DFT results

Within r²SCAN, ZrRuIr$_{2}$ (#123) is found to have a Fermi-level DOS including spin-orbit effects of 0.99 per eV per atom and a cohesion energy calculated with SO coupling of 6.72 eV per atom. AgCu$_{2}$GeSe$_{4}$ (#121) was studied in r²SCAN, where its Fermi-level density of states equals 0.70 per eV per atom. Within HSE06+SOC, holes in zinc antimonate (#136) is found to have a thermopower S with 1e+18 carriers/cm³ at 900 K of 830 μV/K, a thermopower S with 1e+19 carriers/cm³ at 900 K of 632 μV/K, a thermopower S with 1e+20 carriers/cm³ at 900 K of 433 μV/K and a thermopower S with 1e+21 carriers/cm³ at 900 K of 235 μV/K. La$_{3}$BiPO (#11) was studied in r2SCAN+rVV10, where its ⟨ε$_{2}$^inter⟩ (800–2500 nm) equals 6.1. Within r2SCAN shifted to the HSE06 gap, KScP2O7 (P21/c) is found to have a refractive index at 589 nm for light polarized at 9° to a of 1.58, an index of refraction along b at a wavelength of 589 nm of 1.60 and a 589 nm index of refraction with vibration direction nearly normal to (001) of 1.61. Within r2SCAN with HSE06 band edges, Si on B's site in Na2BeB2O5 (C2/c) is found to have a PL band width W(300 K) for hole capture by the -1 state of 0.99 eV. YAuIn(11-21) surface (#189) (top layer AuIn, then Y) was studied in r²SCAN, where its workfunction equals 4.13 eV. CaCu2As2 (P4/nmm) was studied in PBEsol+SOC, where its N(E) within ~0.2 eV of E$_{F}$ equals 0.289 states/eV per atom. Electrons in β-dicalcium silicate was studied in HSE06+SOC, where its peak τ-scaled power factor σS²/τ at 300 K equals 2.8 ×10¹⁰ W/(m K² s), its peak τ-scaled power factor σS²/τ at 600 K equals 7.7 ×10¹⁰ W/(m K² s) and its peak τ-scaled power factor σS²/τ at 900 K equals 13 ×10¹⁰ W/(m K² s). Within r2SCAN with HSE06 band edges, the ZnTe (110)–W interface (remark: this method failed a lab check: a barrier's change between two contacts on one III–V crystal; this method failed a lab check: a barrier's change between two nitrides or other such compounds on Si or Ge) is found to have a Schottky barrier Φ$_{n}$ of 0.986 eV and a Schottky barrier Φ$_{p}$ of 0.973 eV. Within r2SCAN+U, Ni$_{2}$Fe$_{3}$Ti(PO$_{4}$)$_{6}$ (#146) is found to have a number of electrons in occupied 3d states per Ni atom of 8.2, a centre of gravity of the occupied Ni 3d states with respect to the Fermi energy of -2.84 eV, a number of electrons in occupied 3d states per Fe atom of 5.6, a centre of gravity of the occupied Fe 3d states with respect to the Fermi energy of -5.72 eV, a number of electrons in occupied 3d states per Ti atom of 1.9 and a centre of gravity of the occupied Ti 3d states with respect to the Fermi energy of -4.13 eV. Within r²SCAN, Hf2Mn (Fd-3m) is found to have an E$_{f}$ of -0.06 eV per atom. Within r2SCAN+U, Li$_{12}$Mo$_{5}$O$_{17}$ (#2) is found to have a hull distance of 28 meV/atom and a volumetric mass density of 4.42 g/cm3. In experiments on NaH2PO4·H2O (Pna21), the formation enthalpy is -438.1 kcal/mol for NaH2PO4(H2O) (298 K). NaH$_{2}$PO$_{4}$·H$_{2}$O (#33) was studied in r²SCAN, where its E$_{f}$ equals -1.68 eV per atom. Within GGA-PBEsol, Sr$_{2}$Cu$_{2}$HfSe$_{5}$ (#12) is found to have a lowest zone-center optical phonon frequency (negative if imaginary) of 44.66 cm-1. Cu2TiS3 (C2/m) was studied in r²SCAN, where its single-crystal elastic constant C11 equals 142 GPa, its single-crystal elastic constant C12 equals 48.0 GPa, its single-crystal elastic constant C13 equals 42.6 GPa, its single-crystal elastic constant C22 equals 133 GPa, its single-crystal elastic constant C23 equals 48.3 GPa and its single-crystal elastic constant C33 equals 92.3 GPa.